First-principles data

| Compound | Space group | Functional | Mean ε2 over 800–2500 nm (interband only, no Drude term) |
|---|---|---|---|
| P₃S₂SbY₆ | C2/m | DFT-r2SCAN | 2.3 |
| TaNb2Ru5 | Pbam | DFT-r2SCAN | 41 |